Simulation summary

LiSr₂CoN₂ in #136 by r²SCAN → energy above the convex hull 0.0 meV per atom, cohesive energy 3.90 eV atom⁻¹, density 4.21 g/cc
In₂GaAsSb₂ in #22 by mBEEF → D(E) averaged from about 0.4 eV below to about 0.4 eV above E_F 0.419 states/eV per atom
Ca₂MgIr₄Ge₃ in #115 by r²SCAN → electric field gradient V_zz at Ca 1.05 ×10²¹ V/m², Ca-site field-gradient asymmetry parameter 0.15, magnitude of the Ca quadrupole coupling constant 1.03 MHz, Ca NQR frequency ν_NQR (highest line) 0.221 MHz, electric field gradient V_zz at Mg 0.07 ×10²¹ V/m², Mg-site field-gradient asymmetry parameter 0.00
CrS₆F₂ in #12 by r2SCAN+rVV10 and HSE06 (remark: has imaginary modes) → electronic part of the relative permittivity (ε_el) 4.30, n 2.07, double refraction 0.301, below-bandgap Fresnel reflectance 0.122, electronic contribution to the polarizability 20.8 Å³ per formula unit, highest polar longitudinal optical phonon frequency 464 cm^-1
Na₂HgGe₂S₆ in #9 by r²SCAN → mean energy of the filled sulfur 3p states measured from the valence band edge -2.04 eV
NbIr3 in P63/mmc by HSE → computed band gap E_g 0.00 eV
Cs₂Cu₂P₆O₁₈·8H₂O in #2 by r²SCAN → hydrostatic pressure coefficient of the energy gap -62.5 meV/GPa, computed volume deformation potential of the band gap a_V 1.36 eV, computed a_V (lowest direct gap) 1.36 eV, bulk modulus B 21.7 GPa
monoclinic NaSbS2 in C2/c, S vacancy by r2SCAN with HSE06 band edges → 0–0 transition energy for electron capture starting from charge state +2 1.24 eV, Franck-Condon shift d_FC for capture of an electron by a center of charge +2 0.49 eV, average phonon energy for electron capture in charge state +2 15 meV, Huang–Rhys factor (lower bound) for electron capture in the +2 charge state 31.9, classical barrier for nonradiative electron capture in the +2 charge state 0.28 eV, luminescence peak if a centre of charge +2 captures an electron radiatively 0.75 eV